orthorhombic LiSi2N3 (Cmc2_1, orthorhombic), lithium vacancy; r²SCAN with HSE06 band edges (remark: further charges may be stable); acceptor ionization energy (−/0): 1.32 eV; (−/0) level's depth below the conduction band minimum: 5.19 eV
tetragonal CuGa2AsSe2 (I-4m2, tetragonal), dysprosium substituting for copper; DFT-HSE06 (remark: further charges may be stable; 4f levels left out); (+/2+) level relative to the valence band maximum: 0.85 eV; (+/2+) level's depth below the conduction band minimum: 0.03 eV; (0/+) level relative to the valence band maximum: 0.89 eV; donor ionization energy (0/+): 0.00 eV
Ca8AsP3I4 (R-3m), I on P's site; r²SCAN+rVV10 with HSE06 band edges (remark: further charges may be stable); (+/2+) level relative to the valence band maximum: 2.05 eV; (+/2+) level's depth below the conduction band minimum: 0.22 eV; (0/+) level relative to the valence band maximum: 2.21 eV; donor ionization energy (0/+): 0.05 eV
orthorhombic BaSiO3 (P2_12_12_1, orthorhombic), hydrogen at an interstitial site; DD-RSH-CAM; (−/+) level relative to the valence band maximum: 6.06 eV; (−/+) level's depth below the conduction band minimum: 2.55 eV
SrLa2S2F4 (I4/mmm), F vacancy; r²SCAN with HSE06 band edges; (0/+) level relative to the valence band maximum: 2.70 eV; donor ionization energy (0/+): 0.04 eV
orthorhombic Te2SO7 (Pmn2_1, orthorhombic), antimony substituting for tellurium; DFT-HSE06 (remark: The perfect crystal gains by a distortion that a defect or a carrier set off in another calculation, so it is probably unstable at 0 K, and these numbers are for the undistorted form); (−/+) level relative to the valence band maximum: 1.58 eV; (−/+) level's depth below the conduction band minimum: 2.87 eV
bixbyite Dy2O3, carbon substituting for oxygen; r²SCAN with HSE06 band edges (remark: 4f levels left out); (2−/−) level relative to the valence band maximum: 4.14 eV; (2−/−) level's depth below the conduction band minimum: 1.34 eV
rhombohedral perovskite LaGaO3, gallium vacancy; r²SCAN with HSE06 band edges (remark: further charges may be stable); (+/2+) level relative to the valence band maximum: 0.69 eV; (+/2+) level's depth below the conduction band minimum: 4.78 eV; (2−/+) level relative to the valence band maximum: 1.25 eV; (2−/+) level's depth below the conduction band minimum: 4.22 eV; (3−/2−) level relative to the valence band maximum: 1.45 eV; (3−/2−) level's depth below the conduction band minimum: 4.03 eV
sapphire (Al2O3), hydrogen–magnesium defect pair (H(i)–Mg(Al)); DFT-r2SCAN; (0/2+) level relative to the valence band maximum: -0.24 eV; (2−/0) level relative to the valence band maximum: 5.18 eV
HfSiO4 (I41/amd), N on O's site next to interstitial H; DFT-r2SCAN; (0/2+) level relative to the valence band maximum: 0.27 eV
monoclinic wolframite ScNbO4, hydrogen at an interstitial site; r²SCAN with HSE06 band edges (remark: further charges may be stable); (0/+) level relative to the valence band maximum: 4.36 eV; donor ionization energy (0/+): 0.77 eV
1T-ZrS2 (P-3m1), Ni on Zr's site; r²SCAN+rVV10 with HSE06 band edges (remark: further charges may be stable); acceptor ionization energy (−/0): 0.79 eV; (−/0) level's depth below the conduction band minimum: 0.89 eV; (2−/−) level relative to the valence band maximum: 1.08 eV; (2−/−) level's depth below the conduction band minimum: 0.59 eV
triclinic SrSb2F12 (P-1, triclinic), silicon substituting for antimony; DD-RSH-CAM (remark: further charges may be stable); acceptor ionization energy (−/0): 5.25 eV; (−/0) level's depth below the conduction band minimum: 6.30 eV
Na2Ba2UO2S4 (P-1), Ba vacancy; r²SCAN with HSE06 band edges (remark: further charges may be stable); (0/2+) level relative to the valence band maximum: 0.77 eV; (0/2+) level's depth below the conduction band minimum: 1.79 eV; (2−/0) level relative to the valence band maximum: 1.16 eV; (2−/0) level's depth below the conduction band minimum: 1.40 eV
cubic Li3AlN2 (Ia-3, cubic), antisite nitrogen on the aluminum sublattice; r²SCAN with HSE06 band edges; (+/2+) level relative to the valence band maximum: 0.74 eV; (+/2+) level's depth below the conduction band minimum: 3.41 eV; (0/+) level relative to the valence band maximum: 0.98 eV; donor ionization energy (0/+): 3.17 eV; (2−/0) level relative to the valence band maximum: 2.28 eV; (2−/0) level's depth below the conduction band minimum: 1.87 eV
non-crystalline SnO2, molybdenum substituting for tin, site average; DFT-r2SCAN (remark: the same calculation in HSE06 failed its lab check; a learned potential made the glass); (+/2+) level relative to the valence band maximum: 1.53 eV; (0/+) level relative to the valence band maximum: 2.08 eV
hexagonal La2O3 (P-3m1, trigonal), oxygen–aluminum defect pair (O(i)–Al(La)); DFT-r2SCAN; (0/+) level relative to the valence band maximum: 0.41 eV; (2−/0) level relative to the valence band maximum: 1.22 eV
Lu4Hf3O12 (P-1), Hf on Lu's site, site 2i at 0.39 0.7 0.87; DFT-HSE06; (−/+) level relative to the valence band maximum: 5.45 eV; (−/+) level's depth below the conduction band minimum: 0.75 eV
CdZn3Se4 (P-43m), F on Se's site; r²SCAN with HSE06 band edges; (−/+) level relative to the valence band maximum: 1.79 eV; (−/+) level's depth below the conduction band minimum: 0.30 eV
rhombohedral NaDySe2 (R-3m, rhombohedral), native selenium interstitial; DFT-HSE06 (remark: further charges may be stable; 4f levels left out); (0/2+) level relative to the valence band maximum: 0.32 eV; (0/2+) level's depth below the conduction band minimum: 2.30 eV; (2−/0) level relative to the valence band maximum: 2.59 eV; (2−/0) level's depth below the conduction band minimum: 0.03 eV
tetragonal MgZnSe2 (I-42d, tetragonal), fluorine substituting for selenium; r²SCAN+rVV10 with HSE06 band edges; (−/+) level relative to the valence band maximum: 2.29 eV; (−/+) level's depth below the conduction band minimum: 0.77 eV